Calculations on SrIn2 in Imma with r²SCAN yield a magnetic moment of 0.00 μB/formula unit. With r²SCAN, we obtain for tetragonal MoBe12 in #139 a total magnetic moment per formula unit of 0.00 μB.